DFT results

We ran DFT (PBEsol) on Ag12Sn2BiAs (I4/mmm) and found that its unit-cell volume is 583.7 Å³, its number of formula units Z is 2 and its volume per atom is 18.24 Å³.
We ran r2SCAN+rVV10 on Mg2WSe5 (P1) and found that its cell volume (80 atoms) is 1759 Å³.
When PbVO3 (P21/m) is calculated with r2SCAN meta-GGA, the cell volume V (10 atoms) is 148.4 Å³.
We ran MACE-MPA-0 (machine-learned potential) on Fe3Co2Ni5 (P3m1) and found that its cell volume (10 atoms) is 113.0 Å³.